r2SCAN shifted to the HSE06 gap run on AuKN4O12 [P21/c, No. 14] finished: refractive index along the b axis at 589 nm = 1.69, n (λ = 589 nm, E at 57° to c) = 1.82, refractive index at 589 nm in a direction 27° from the a axis = 1.85
r2SCAN shifted to the HSE06 gap run on CuMgP [P63mc, No. 186] finished: ordinary refractive index at 589 nm = 4.03, RI at 589 nm (along c) = 4.44
r2SCAN+rVV10 shifted to the HSE06 gap run on BeBi2Fr4 [R-3m, No. 166] finished: ordinary refractive index at 589 nm = 2.92, RI at 589 nm (along c) = 3.81
r2SCAN+rVV10 shifted to the HSE06 gap run on Cl6KRuZn [P312, No. 149] finished: ordinary refractive index at 589 nm = 2.27, RI at 589 nm (along c) = 1.90
r2SCAN+rVV10 shifted to the HSE06 gap run on NaLa6OsI12 [R-3] finished: ordinary refractive index at 589 nm = 2.42, RI at 589 nm (along c) = 2.54
r2SCAN+rVV10 shifted to the HSE06 gap run on RbSH·H2O [Cmc21, No. 36] finished: index of refraction along a at a wavelength of 589 nm = 1.70, refractive index along the b axis at 589 nm = 1.66, RI at 589 nm (along c) = 1.70
r2SCAN shifted to the HSE06 gap run on CaO6SnTe [P-31c, No. 163] finished: ordinary refractive index at 589 nm = 1.86, RI at 589 nm (along c) = 1.79
r2SCAN shifted to the HSE06 gap run on Li2NaSb2Y [P-3m1, No. 164] finished: ordinary refractive index at 589 nm = 5.15, RI at 589 nm (along c) = 3.43
r2SCAN+U shifted to the HSE06 gap run on Fe4Nb2O9 [Cc, No. 9] finished: n (λ = 589 nm, E at 4° to c) = 2.31, n(589 nm) nearly ⊥ bc = 2.42, refractive index along the b axis at 589 nm = 2.43
r2SCAN shifted to the HSE06 gap+SOC run on BiBr4Rb [C2/c, No. 15] finished: refractive index at 589 nm in a direction 27° from the a axis = 2.15, refractive index along the b axis at 589 nm = 2.19, n (λ = 589 nm, E at 45° to c) = 2.20
r2SCAN shifted to the HSE06 gap run on Bi7O18Ta3 [C2/m, No. 12] finished: refractive index at 589 nm in a direction 27° from the a axis = 2.37, refractive index along the b axis at 589 nm = 2.42, n (λ = 589 nm, E at 31° to c) = 2.43
r2SCAN shifted to the HSE06 gap run on GeHfLi4O6 [C2, No. 5] finished: refractive index along c* at a wavelength of 589 nm = 1.82, index of refraction along a at a wavelength of 589 nm = 1.88, refractive index along the b axis at 589 nm = 1.88